Calculated properties

Yb<sub>2</sub>AlSi<sub>2</sub> (P4/mbm)
functional: r²SCAN
modulus of rigidity: 63.8 GPa
Young's modulus: 150 GPa
Poisson's ratio ν: 0.17
volumetric mass density: 7.15 g/cm^3
K: 76.0 GPa
A^U: 0.34

Ca3Ga2N4 (C2/c), La on Ca's site, site 8f at 0.12 0.36 0.54, in the growth that favours it most
functional: r2SCAN with HSE06 band edges
remark: further charges may be stable
defect formation energy of the +1 charge state for E<sub>F</sub> at the valence band edge: -1.02 eV
defect formation energy of the -1 charge state for E<sub>F</sub> at the valence band edge: 5.49 eV

NiSnF4 (C2)
functional: r2SCAN+U+rVV10
m*<sub>h</sub>,b: 0.73 m0
hole mass parallel to the c-axis: 1.9 m0
effective mass of holes normal to the (100) plane: 34 m0

Nb<sub>2</sub>MoO<sub>8</sub> (Cmm2), -1.2% strain applied along the [010] axis
functional: WC
E(ε) − E(0): 1.886 meV atom⁻¹
uniaxial stress (tension positive): -3.738 GPa

Ag<sub>2</sub>Se (Pnma)
functional: r²SCAN
ratio of bulk to shear moduli (K/G): 4.10
longitudinal acoustic velocity: 3.22 km/s
shear sound velocity: 1.38 km/s
mean sound velocity v<sub>m</sub>: 1.56 km/s
Debye temp.: 170 K
minimum lattice contribution to the thermal conductivity: 0.45 W/(m·K)
experiment: Ag2Se (P212121): Debye temperature = 141 K (298 K)

NH3BH3 (Pmn21)
functional: r2SCAN+rVV10
average N Bader charge: -1.31 e
average H Bader charge: -0.10 e
average B Bader charge: 1.93 e

LaFeCo3B (P6/mmm)
functional: r²SCAN
magnetization M: 0.83 μB per atom

YbPdF<sub>4</sub> (I4/mcm)
functional: r²SCAN
convex hull distance ΔE<sub>hull</sub>: 132 meV atom⁻¹
E<sub>coh</sub> per atom: 4.58 eV per atom
volumetric mass density: 7.21 g/cm^3
E<sub>form</sub> (SOC): -2.985 eV per atom

Ba2IrAgZn6 (Fm-3m)
functional: r²SCAN
L* (CIELAB colour): 72
colour parameter a*: 3
CIELAB b*: -10
C*: 10

Cs<sub>3</sub>LiSn<sub>4</sub> (Cmcm)
functional: r²SCAN
principal component of the electric field gradient at the lithium site: -0.147 ×10²¹ V/m²
Li quadrupolar asymmetry parameter η<sub>Q</sub>: 0.03
magnitude of the Li quadrupole coupling constant: 0.142 MHz
position of the highest-frequency peak in the lithium NQR spectrum: 0.071 MHz

bct In(110) on wurtzite-derived Mg<sub>2</sub>PN<sub>3</sub>(100)
functional: r2SCAN+rVV10
shortest interatomic distance across the interface: 2.28 Å
interface dipole: 1.74 eV

Sr<sub>2</sub>Ir<sub>4</sub>ZnGa<sub>3</sub> (P-4m2)
functional: r²SCAN
DOS at E<sub>F</sub>: 0.34 per eV per atom

Mg<sub>3</sub>In<sub>5</sub> (I4/mmm)
functional: r²SCAN
modulus of rigidity: 15.8 GPa
Young's modulus: 42.4 GPa
Poisson's ratio ν: 0.35
volumetric mass density: 5.71 g/cm^3
K: 45.7 GPa
A^U: 0.21

Cu<sub>2</sub>CdTiS<sub>2</sub>Se<sub>2</sub> (Fmm2)
functional: HSE06
calculated minimum vertical band gap: 1.731 eV

Fe2InI6Cl2 (P1)
functional: r2SCAN+U+rVV10 shifted to the HSE06 gap
principal refractive index at 589 nm (axis nearly normal to the ab plane): 2.42
n(589 nm) at 48° from the b axis: 2.60
refractive index at 589 nm for light polarized at 19° to a: 2.74

Cu<sub>2</sub>ZnSiS<sub>2</sub>Se<sub>2</sub> (P1)
functional: SCAN+rVV10
calculated E<sub>gap</sub>: 1.18 eV

melt-quenched amorphous Zn<sub>0.7</sub>Zr<sub>0.22</sub>In<sub>0.08</sub>O<sub>1.26</sub>
functional: r2SCAN+rVV10
remark: a learned potential made the glass
mean Born effective charge of indium: 3.25 e
mean Born effective charge of oxygen: -2.26 e
mean Born effective charge of zinc: 2.12 e
mean Born effective charge of zirconium: 4.99 e

Sr3FeRhO7 (I4mm)
functional: r²SCAN
magnetization M: 0.41 μB per atom

Sc<sub>2</sub>O<sub>2</sub>Te(103) (I4/mmm), outermost layer O, subsurface Sc<sub>2</sub>Te
functional: r²SCAN
surface formation energy: 0.73 J/m2

P6/mmm YCu5(0001) on P-3m1 NiTe2(0001)
functional: r2SCAN+rVV10
W<sub>sep</sub>: 1.80 J/m2
shortest interatomic distance across the interface: 2.45 Å
contact potential difference V<sub>CPD</sub>: -0.596 eV

Ba<sub>2</sub>LaTaO<sub>6</sub> (I4/m)
functional: PBEsol
remark: without LO-TO splitting
top zone-centre optical mode: 777 cm^-1

KYO<sub>2</sub> (R-3m)
functional: r²SCAN
modulus of rigidity: 54.9 GPa
Young's modulus: 137 GPa
Poisson's ratio ν: 0.24
volumetric mass density: 4.15 g/cm^3
K: 87.3 GPa
A^U: 0.66

CaIrGe<sub>3</sub> (I4mm)
functional: r²SCAN
Ca 3d contribution to N(E<sub>F</sub>) in states per eV per Ca atom: 0.19
Ir 5d contribution to N(E<sub>F</sub>) in states per eV per Ir atom: 0.36
Ge 4s contribution to N(E<sub>F</sub>) in states per eV per Ge atom: 0.047
Ge 4p contribution to N(E<sub>F</sub>) in states per eV per Ge atom: 0.26

Cu<sub>2</sub>TiO<sub>3</sub>(SeO<sub>3</sub>) (P-1)
functional: r2SCAN+rVV10
largest site-resolved magnetic moment: 0.67 Bohr magnetons
volume magnetization μ<sub>0M</sub>: 0.00 T
energy advantage of parallel spin alignment over the best alternative arrangement: -3 meV per magnetic atom

MgCd2Te3 (Cmc21)
functional: r²SCAN
distance from Mg to its farthest first-shell neighbor: 2.800 Å

α-Y<sub>2</sub>TiO<sub>5</sub>
functional: r2SCAN+SOC
spin splitting ΔE<sub>VB</sub>: 0.00 meV
valence-band spin-splitting coefficient α: 0.00 eV Å
conduction-band spin splitting: 0.00 meV
spin-splitting parameter α of the conduction band: 0.00 eV Å

BeSe (P4<sub>2</sub>/mnm)
functional: r²SCAN
vibrational Helmholtz energy A<sub>vib</sub> at 50 K: 58 meV atom⁻¹
vibrational Helmholtz energy A<sub>vib</sub> at 100 K: 56 meV atom⁻¹
vibrational Helmholtz energy A<sub>vib</sub> at 200 K: 45 meV atom⁻¹
vibrational Helmholtz energy A<sub>vib</sub> at 298 K: 26 meV atom⁻¹
vibrational Helmholtz energy A<sub>vib</sub> at 600 K: -71 meV atom⁻¹
vibrational Helmholtz energy A<sub>vib</sub> at 1000 K: -255 meV atom⁻¹

Fe<sub>3</sub>Co (Cmmm)
functional: r²SCAN
product of resistivity and electron mean free path along the least favourable axis: 10.9 ×10⁻¹⁶ Ω m²
charge-current spin polarization P<sub>j</sub>: 66 %

Sr2PuBr6 (C2/m)
functional: r2SCAN+rVV10
electron effective mass along b: 0.20 m0
m<sub>e</sub>*[100]: 1.1 m0
effective electron mass along c*: 34 m0

Ba2Bi2O2S3 (C2/m)
functional: r2SCAN and r2SCAN+rVV10
clamped-ion dielectric permittivity ε(∞): 6.92
ionic permittivity: 46.9
optical index n: 2.63
birefringence magnitude: 0.805
optical reflectivity at photon energies below E<sub>g</sub>: 0.202
clamped-ion polarisability: 34.8 Å³ per formula unit

LaSi<sub>2</sub>TaO<sub>8</sub> (I-4)
functional: HSE06+BSE
remark: doubtful
exciton binding energy (lowest direct state): 0.693 eV
lowest optically allowed excitonic transition energy: 4.077 eV
real part of the complex refractive index at 589 nm with excitonic effects: 2.162

ScInO<sub>3</sub> (P6<sub>3</sub>/mmc)
functional: r²SCAN
root-mean-square displacement of Sc along one axis at 0 K: 0.040 Å
root-mean-square displacement of In along one axis at 0 K: 0.034 Å
root-mean-square displacement of O along one axis at 0 K: 0.055 Å